Formula  Symmetry  Method  Remark  Result
orthorhombic AuCu$_2$ intermetallic  Cmcm, no. 63  r²SCAN  -  cell volume V (Z = 4) 163.2 Å³; volume per atom 13.60 Å³
hexagonal CsPuCO$_5$  P6$_3$/mmc, no. 194  r²SCAN  -  cell volume V (16 atoms) 271.8 Å³
B4 magnesium monoxide  -  PET-OMAD-S (machine-learned potential)  -  cell volume V 47.59 Å³; number of formula units Z 2; volume per atom 11.90 Å³
NbGa7Sb8  F-43m  r²SCAN  -  cell volume V 1889 Å³; number of atoms in the cell 64
Heusler CuRh$_2$Sn  -  GGA-PBE  -  cell volume V (Z = 4) 240.4 Å³; volume per atom 15.03 Å³
MgAuGa  P-62m  r²SCAN  -  cell volume V 159.1 Å³; number of atoms in the cell 9
trigonal hafnium indium carbide (Hf$_4$In$_2$C$_3$)  P$\bar{3}$m1, no. 164  r²SCAN  -  cell volume V 145.3 Å³; number of atoms in the cell 9
orthorhombic terbium titanium tantalum nitride (TbTiTaN$_4$)  Pnma, no. 62  r²SCAN  -  cell volume V 644.6 Å³; number of atoms in the cell 56
IrNi5  Cmmm  PET-OMat-S (machine-learned potential)  -  cell volume V 138.0 Å³; number of atoms in the cell 12; volume per atom 11.50 Å³
rhombohedral sodium silver selenide (Na$_3$AgSe$_2$)  R$\bar{3}$c, no. 167  r²SCAN  -  cell volume V (hexagonal axes, 36 atoms) 931.3 Å³; volume per atom 25.87 Å³
SiC2F8  C2  optB86b-vdW  -  cell volume V 316.6 Å³; number of atoms in the cell 22
WTiO4  Cmmm  PET-OMat-S (machine-learned potential)  doubtful: it relaxed to a cell whose proportions differ from the given one's by over 8%  cell volume V (Z = 2) 138.4 Å³
orthorhombic Al$_4$Ge$_3$O$_{12}$  P2$_1$2$_1$2, no. 18  r²SCAN  -  cell volume V (38 atoms) 370.1 Å³
KPtAg  Imma  r²SCAN  -  cell volume V 253.6 Å³; number of formula units Z 4; volume per atom 21.13 Å³
trigonal strontium titanium lead oxide (Sr$_3$Ti$_2$PbO$_9$)  P$\bar{3}$m1, no. 164  MACE-MPA-0 (machine-learned potential)  -  cell volume V (15 atoms) 199.7 Å³
orthorhombic Mg$_2$Pd$_2$Al intermetallic  Immm, no. 71  GGA-PBEsol  -  cell volume V 171.8 Å³; number of atoms in the cell 10; volume per atom 17.18 Å³